Simulation summary

Crystal & Symmetry & Theory & Result \\
\hline
AsRhS$_{4}$ & C2/m, #12 & r²SCAN+rVV10 & nearest-neighbour bond length d(As–S) 2.34 angstrom; nearest-neighbour bond length d(Rh–S) 2.35 angstrom \\
Cu$_{2}$PtSc$_{2}$ & Immm, #71 & r²SCAN & minimum Cu–Cu interatomic distance 2.33 angstrom; nearest-neighbour bond length d(Pt–Cu) 2.61 angstrom; nearest-neighbour bond length d(Sc–Cu) 2.66 angstrom \\
BaSiP2 & I-42d & r²SCAN+rVV10 & nearest-neighbour bond length d(Si–P) 2.26 angstrom; nearest-neighbour bond length d(Ba–P) 3.22 angstrom \\
Al$_{6}$La$_{2}$Pt & P$\bar{3}$m1, #164 & r²SCAN & nearest-neighbour bond length d(Pt–Al) 2.55 angstrom; nearest-neighbour bond length d(La–Al) 3.16 angstrom \\